Calculations on BaSn2O3 (Pnna) with DFT (r2SCAN) yield a field gradient Vzz (Ba) of 18.8 ×10²¹ V/m², a field gradient's asymmetry (Ba) of 0.93, a quadrupole coupling size (Ba) of 108 MHz, a highest NQR line (Ba) of 61.0 MHz, a field gradient Vzz (Sn) of -25.5 ×10²¹ V/m² and a field gradient's asymmetry (Sn) of 0.40.
Calculations on a largely disordered Al3Ni/a-HfO2 stack, interfacial oxygen 2 nm⁻² with r²SCAN with HSE06 band edges (remark: a learned potential made the glass; doubtful) yield a hole barrier of 4.479 eV.
With DFT (r2SCAN), we obtain for a neutral carbon vacancy in V5Ga2C3 (R-3m) a change of the net moment by a vacancy of 0.00 μB.
Calculations on the (10-1) face of Sr4Te3Se (P2/c) (Sr4Te3Se-terminated, with Sr4Te3Se beneath) with r²SCAN+rVV10 yield a theoretical gap at face of 2.12 eV.
Calculations on W3Si2 (P4/mbm) (+2% (001) biaxial strain, out-of-plane dimension fixed) with DFT (PBEsol) yield a density of states within about 0.2 eV of the Fermi level of 0.546 states/eV per atom, an energy relative to the unstrained cell of 19.82 meV/atom and a mean in-plane stress, positive in tension of 10.53 GPa.
Calculations on Ru2MoAl7Co (Cm) with DFT (PBEsol) yield a volume of 13.9 Å³/atom.
Calculations on TiVMnN (I4mm) with DFT (r2SCAN) yield a resistivity times mean free path along worst axis of 25.3 ×10⁻¹⁶ Ω m² and a spin polarisation of current of 10 %.
With DFT (r2SCAN), we obtain for Mn4Ni2Pt2B (P4/mmm) a magnetic moment of 1.89 μB/atom.
With DFT (r2SCAN), we obtain for Hf2Pd2Cu2InAl (P-4m2) a formation energy of -0.54 eV/atom.
With DFT (r2SCAN), we obtain for CrNiRh4Ga2 (P4/mmm) a nearest neighbours (Ni–Rh) of 2.58 Å, a nearest neighbours (Rh–Ga) of 2.58 Å and a nearest neighbours (Cr–Rh) of 2.59 Å.
Calculations on NbPd9Ag2 (P4/mmm) with DFT (r2SCAN) yield a volume of 15.4 Å³/atom.
With r²SCAN+rVV10, we obtain for Se2S7 (P31) a formation energy of 0.04 eV/atom.
With r²SCAN+rVV10, we obtain for YInSnBr6 (P312) an electron mass (in the ab plane) of 2.0 m_e and an electron mass (along c) of 1.2 m_e.
In experiments on PbTiO3 (tetragonal perovskite, P4mm), the bulk modulus is 82.4 GPa (298 K, Birch-Murnaghan fit with K0' fixed at 4, high-pressure X-ray diffraction). With r²SCAN+rVV10, we obtain for PbTiO3 (C2/m) a gap slope with pressure of 3.9 meV/GPa, a theoretical gap slope with log volume of -0.27 eV, a theoretical least direct gap slope with log volume of 3.94 eV and a hydrostatic bulk modulus of 70.6 GPa.
With DFT (r2SCAN), we obtain for Au-197 Mossbauer data on LaYPdAu (F-43m) a quadrupole splitting (Au) of 0.00 mm/s.
With hybrid DFT (HSE06), we obtain for the (103) surface of K2Mn(SO4)2·2H2O (P-1) (ending in O4H over OH, from the bulk band edges) a surface electron affinity of 0.94 eV.